Compound & Symmetry & Functional & L* (CIELAB colour) & CIELAB a* & CIELAB b* & Colour coordinate C* (CIELAB) \\
\hline
Au$_{5}$Ca$_{2}$Pt$_{5}$ & Pmmm & DFT (r2SCAN) & 81 & 0.00 & 4 & 4 \\